Q: What does HSE06 give for interstitial Si in Ca2SiS4 [Pnma]?
A: The (0/1-) CTL above the VBM is 2.95 eV, the (0/1-) CTL below the CBM is 1.30 eV, the (1-/2-) CTL above the VBM is 3.61 eV and the (1-/2-) CTL below the CBM is 0.64 eV.

Q: What does r2SCAN+rVV10 with HSE06 band edges give for a bromine-site vacancy in C12H18Br4 [Cc, monoclinic] (site 4a at 0.36 0.02 0.31)?
A: The (1+/0) CTL above the VBM is 0.89 eV, the (1+/0) CTL below the CBM is 4.46 eV, the (0/1-) CTL above the VBM is 2.51 eV and the (0/1-) CTL below the CBM is 2.85 eV.

Q: What does r2SCAN give for a strontium dopant on a zirconium site in baddeleyite (zirconium oxide) (remark: the host may rearrange around Sr_Zr(0))?
A: The (0/2-) CTL above the VBM is 0.52 eV.

Q: What does HSE06 give for interstitial Cu in CaCuSb [P63/mmc]?
A: The (1+/0) CTL above the VBM is 0.28 eV and the (1+/0) CTL below the CBM is 0.01 eV.

Q: What does HSE06 give for a fluorine dopant on a sulfur site in Mg2GeS4 [Pnma, orthorhombic] (site 8d at 0.17 0.52 0.25) (remark: further charges may be stable)?
A: The (1+/1-) CTL above the VBM is 2.06 eV and the (1+/1-) CTL below the CBM is 1.44 eV.

Q: What does HSE06 give for a niobium dopant on a titanium site in RbTi2Br9 [P2/c, monoclinic]?
A: The (1+/0) CTL above the VBM is 1.51 eV, the (1+/0) CTL below the CBM is 1.19 eV and the (0/1-) CTL above the VBM is 2.52 eV.

Q: What does r2SCAN+rVV10 with HSE06 band edges give for a tin dopant on an antimony site in BaSb2Se4 [P21/c, monoclinic] (site 4e at 0.4 0.03 0.59) (remark: further charges may be stable)?
A: The (1+/1-) CTL above the VBM is 0.51 eV and the (1+/1-) CTL below the CBM is 1.14 eV.

Q: What does DD-RSH-CAM give for a phosphorus dopant on a chromium site in SrCrO4 (strontium chromate(VI)) [I41/a, tetragonal] (remark: further charges may be stable)?
A: The (0/1-) CTL above the VBM is 2.65 eV and the (0/1-) CTL below the CBM is 3.02 eV.

Task: estimate the r2SCAN with HSE06 band edges result for a nitrogen dopant on a sulfur site in CoAsS (cobalt arsenic sulfide) [Pmn21, orthorhombic].
Answer: (0/1-) CTL above the VBM 0.01 eV and (0/1-) CTL below the CBM 0.80 eV

Task: estimate the r2SCAN+rVV10 with HSE06 band edges result for germanium on the oxygen site in Sr3GeO [Pnma, orthorhombic] (remark: further charges may be stable).
Answer: (1-/2-) CTL above the VBM 0.70 eV and (1-/2-) CTL below the CBM 0.04 eV

Q: What does HSE06 give for a native sulfur interstitial in ordered Mg0.5Hg0.5S [P3m1, trigonal]?
A: The (2+/0) CTL above the VBM is 0.51 eV and the (2+/0) CTL below the CBM is 1.21 eV.

Q: What does HSE06 give for Cl on O's site in SrSiO3 [Pm-3m]?
A: The (1+/0) CTL above the VBM is 4.70 eV and the (1+/0) CTL below the CBM is 0.01 eV.

Q: What does PBE0 give for a pair made of a boron dopant on an aluminum site and a lithium dopant on an aluminum site in AlN (aluminium nitride)?
A: The (0/1-) CTL above the VBM is 1.53 eV and the (1-/2-) CTL above the VBM is 2.46 eV.

Q: What does r2SCAN with HSE06 band edges give for interstitial H in LaAuO [P4/nmm] (remark: The perfect crystal gains by a distortion that a defect or a carrier set off in another calculation, so it is probably unstable at 0 K, and these numbers are for the undistorted form)?
A: The (1+/0) CTL above the VBM is 0.37 eV and the (1+/0) CTL below the CBM is 0.01 eV.

Task: estimate the HSE06 result for an oxygen dopant on a nitrogen site in β-strontium carbodiimide.
Answer: (1+/0) CTL above the VBM 3.19 eV, (1+/0) CTL below the CBM 1.19 eV, (0/1-) CTL above the VBM 3.30 eV and (0/1-) CTL below the CBM 1.08 eV

Q: What does HSE06 give for an iodine-site vacancy in α-zirconium(II) iodide (site 2e at 0.1 0.25 0.11)?
A: The (1+/0) CTL above the VBM is 0.12 eV and the (1+/0) CTL below the CBM is 0.53 eV.

Task: estimate the HSE06 result for hydrogen at an interstitial site in wurtzite cadmium(II) selenide.
Answer: (1+/0) CTL above the VBM 1.57 eV and (1+/0) CTL below the CBM 0.02 eV

Task: estimate the r2SCAN result for a pair made of a titanium dopant on a silicon site and a silicon-site vacancy in 4H-carborundum (remark: Ti_Si–v_Si(0) can rearrange into a lower defect; Ti_Si–v_Si(-1) can rearrange into a lower defect; Ti_Si–v_Si can rearrange into a lower defect).
Answer: (0/1-) CTL above the VBM 0.70 eV

Task: estimate the r2SCAN with HSE06 band edges result for a native hafnium interstitial in Hf2(CN2)N2 [P-3m1, trigonal].
Answer: (4+/2+) CTL above the VBM 1.41 eV, (4+/2+) CTL below the CBM 2.13 eV, (2+/0) CTL above the VBM 1.92 eV, (2+/0) CTL below the CBM 1.63 eV, (0/1-) CTL above the VBM 2.78 eV and (0/1-) CTL below the CBM 0.76 eV

Task: estimate the HSE06 result for a fluorine dopant on an oxygen site in Al4GeO8 [C2/m, monoclinic] (site 4i at 0.17 0 0.22).
Answer: (1+/1-) CTL above the VBM 4.95 eV and (1+/1-) CTL below the CBM 1.00 eV

Q: What does HSE06 give for a fluorine dopant on an oxygen site in PbUO4 (lead uranate) [Pbcm, orthorhombic] (site 8e at 0.3 0.09 0.58)?
A: The (1+/0) CTL above the VBM is 1.60 eV and the (1+/0) CTL below the CBM is 1.54 eV.

Q: What does r2SCAN give for a niobium dopant on a germanium site in amorphous GeO2 (mean over sites) (remark: the same calculation in HSE06 failed its lab check; a learned potential made the glass)?
A: The (1+/0) CTL above the VBM is 3.60 eV, the (0/1-) CTL above the VBM is 3.52 eV and the (1+/1-) CTL above the VBM is 3.56 eV.

Q: What does r2SCAN with HSE06 band edges give for interstitial H in Ca4AsPO [I4mm]?
A: The (1+/1-) CTL above the VBM is 1.12 eV and the (1+/1-) CTL below the CBM is 0.91 eV.

Q: What does HSE06 give for hydrogen at an interstitial site in zinc-blende gallium(III) nitride?
A: The (1+/1-) CTL above the VBM is 2.79 eV and the (1+/1-) CTL below the CBM is 0.21 eV.